Calculated properties

PBEsol+D3 run on SbTeSe3 (space group P21/m), at a pressure of 6 GPa finished: computed band gap = 0.0 eV
DFT (r2SCAN) run on LaTi2Rh2 (space group I4/mmm) finished: average volume per atom = 20 Å^3/atom